Calculated properties

Task: estimate the r2SCAN result for MoPt₂Zn [P4/mmm].
Answer: log moment slope with log volume 5.98 and hydrostatic bulk modulus 228 GPa